Zn3SeS2 (P31) was studied in r²SCAN+rVV10, where its total spin moment per formula unit equals 0.00 μB.

Fe7Co (I4/mmm) was studied in PBEsol, where its total magnetic moment equals 17.83 μB/formula unit.

Within r²SCAN, TaNb2Co9 (R-3m) is found to have a total magnetization of 5.56 μB per formula unit.

Within r²SCAN, Fe5Ni (P-3m1) is found to have a net moment of 14.54 μB/formula unit.

Gd3GaS6 (Cmc21) was studied in r²SCAN, where its magnetic moment equals 0.00 μB per formula unit.

ScBe2 (P6/mmm) was studied in PBE, where its magnetic moment per formula unit equals 0.00 μB.

VMnRu2 (P4/mmm) was studied in AM05 (remark: other calculations of this phase find no net moment), where its net magnetic moment equals 3.53 μB/formula unit.

TiTa2Os5B2 (P4/mbm) was studied in PBE, where its total magnetization equals 0.00 μB per formula unit.

Within r²SCAN, NbSn4 (P4/mmm) is found to have a magnetic moment of 0.00 μB per formula unit.

Within r²SCAN, ScGaO3 (P63cm) is found to have a magnetic moment of 0.00 μB/formula unit.

MnBiRu2O6 (R3) was studied in PBEsol (remark: another spin order may be lower), where its net moment equals 2.00 μB/formula unit.

Within r²SCAN, Y2MgFe2 (Cmmm) is found to have a magnetic moment of 3.99 μB/formula unit.

La2(Te2O5)(SO3)(SO4) (P1) was studied in r²SCAN+rVV10, where its magnetic moment equals 0.00 μB per formula unit.

Within r²SCAN+U, Cs2CrMoCl6 (P-1) is found to have a net magnetic moment of 0.00 μB per formula unit.

Y2MoO6 (C2/c) was studied in r²SCAN+U, where its magnetic moment per formula unit equals 0.00 μB.

Within r²SCAN, Chevrel-phase HgMo6Se8 (remark: the magnetic order is undecided) is found to have a total magnetic moment per formula unit of 1.71 μB.